{"formula": "TiSiC2", "sg": "R3m", "xc": "PBEsol", "unit-cell volume (hexagonal axes, Z = 3) [Å³]": 139.2}
{"formula": "Cs3FI2", "sg": "No. 164", "xc": "SevenNet-0 (machine-learned potential)", "remark": "doubtful: it relaxed to a cell whose proportions differ from the given one's by over 8%", "unit-cell volume [Å³]": 283.1, "number of formula units Z": 1}
{"formula": "CaCuSn", "sg": "No. 216", "xc": "r2SCAN", "unit-cell volume (12 atoms) [Å³]": 281.8}
{"formula": "Tc", "sg": "No. 194", "xc": "r2SCAN", "unit-cell volume (4 atoms) [Å³]": 56.84}
{"formula": "Sr2GaSi3", "sg": "No. 191", "xc": "r2SCAN", "unit-cell volume (Z = 2) [Å³]": 278.4}
{"formula": "ZrMoCN", "sg": "R3m", "xc": "PBEsol", "unit-cell volume (hexagonal axes) [Å³]": 132.8, "number of formula units Z": 3}
{"formula": "Mg3Y3PdSi2", "sg": "No. 189", "xc": "GAM", "unit-cell volume (9 atoms) [Å³]": 189.1, "volume per atom [Å³]": 21.01}
{"formula": "Mg4HfSnO8", "sg": "No. 216", "xc": "r2SCAN", "unit-cell volume (Z = 4) [Å³]": 633.5}
{"formula": "Ga3As2P", "sg": "No. 119", "xc": "r2SCAN", "unit-cell volume [Å³]": 262.6, "number of atoms in the cell": 12}
{"formula": "AlIn2GaTe4", "sg": "No. 23", "xc": "AM05", "unit-cell volume [Å³]": 470.5, "number of formula units Z": 2, "volume per atom [Å³]": 29.41}
{"formula": "GeSiO4", "sg": "No. 152", "xc": "PBE", "unit-cell volume [Å³]": 247.7, "number of atoms in the cell": 18}
{"formula": "LuCr2Zn4", "sg": "No. 139", "xc": "r2SCAN", "unit-cell volume [Å³]": 221.3, "number of formula units Z": 2, "volume per atom [Å³]": 15.81}
{"formula": "SnWO4", "sg": "No. 36", "xc": "r2SCAN", "unit-cell volume [Å³]": 332.2, "number of atoms in the cell": 24}
{"formula": "CoZn5", "sg": "No. 189", "xc": "r2SCAN", "unit-cell volume (Z = 1) [Å³]": 78.60}
{"formula": "AgCd2InSe4", "sg": "No. 7", "xc": "r2SCAN+rVV10", "unit-cell volume (16 atoms) [Å³]": 448.2}
{"formula": "low-temperature phase MnBi", "sg": "P63/mmc", "xc": "r2SCAN", "unit-cell volume [Å³]": 97.24, "number of atoms in the cell": 4, "volume per atom [Å³]": 24.31}
{"formula": "Pb4As2O", "sg": "I4mm", "xc": "MACE-MPA-0 (machine-learned potential)", "unit-cell volume (Z = 2) [Å³]": 372.1}
{"formula": "NaYNi2F8", "sg": "No. 97", "xc": "PBE+U", "unit-cell volume (24 atoms) [Å³]": 302.6}
{"formula": "Ta2W3CrN6", "sg": "No. 12", "xc": "r2SCAN", "unit-cell volume [Å³]": 241.2, "number of formula units Z": 2}
{"formula": "SrCa3SiGe", "sg": "No. 26", "xc": "r2SCAN", "unit-cell volume [Å³]": 349.9, "number of formula units Z": 2}
{"formula": "open-framework Si (Si24)", "sg": "Cmcm", "xc": "LAK", "unit-cell volume (24 atoms) [Å³]": 524.0}
{"formula": "Cd2Mg3STe4", "sg": "R3m", "xc": "PET-MAD-S 1.6+D3(BJ) (machine-learned potential)", "unit-cell volume (hexagonal axes) [Å³]": 947.3, "number of atoms in the cell": 30, "volume per atom [Å³]": 31.58}
{"formula": "VSbO5", "sg": "C2/c", "xc": "r2SCAN", "unit-cell volume (28 atoms) [Å³]": 403.3}
{"formula": "SrAg2Te2", "sg": "No. 139", "xc": "PET-OMAD-S (machine-learned potential)", "unit-cell volume [Å³]": 265.6, "number of formula units Z": 2, "volume per atom [Å³]": 26.56}
{"formula": "Na3RbAg2Bi2", "sg": "No. 6", "xc": "r2SCAN", "unit-cell volume [Å³]": 246.6, "number of formula units Z": 1}
{"formula": "TiAu2", "sg": "No. 139", "xc": "vdW-DF3-opt2", "unit-cell volume (Z = 2) [Å³]": 100.7}
{"formula": "Zr4Sb3", "sg": "No. 220", "xc": "r2SCAN+rVV10", "unit-cell volume [Å³]": 638.7, "number of formula units Z": 4, "volume per atom [Å³]": 22.81}
{"formula": "MnRhCoAl", "sg": "No. 131", "xc": "PBEsol", "unit-cell volume (8 atoms) [Å³]": 98.10, "volume per atom [Å³]": 12.26}
{"formula": "Al4NP2As", "sg": "No. 25", "xc": "r2SCAN", "unit-cell volume (Z = 1) [Å³]": 143.2}
{"formula": "Sc2Nb2O7", "sg": "No. 12", "xc": "HISS", "unit-cell volume (22 atoms) [Å³]": 297.9}
{"formula": "hexagonal WC", "sg": "P-6m2", "xc": "CHGNet 0.3.0 (machine-learned potential)", "unit-cell volume (Z = 1) [Å³]": 21.23, "volume per atom [Å³]": 10.61}
{"formula": "YLa", "sg": "No. 164", "xc": "HSE06", "unit-cell volume [Å³]": 146.2, "number of formula units Z": 2}